Sr4Se3S (space group R-3m) / r²SCAN and r²SCAN+rVV10 / electronic permittivity: 4.62 / ionic permittivity: 5.56 / refractive index: 2.15 / birefringence: 0.003 / reflectance below the gap: 0.133 / electronic polarisability: 30.9 Å³ per formula unit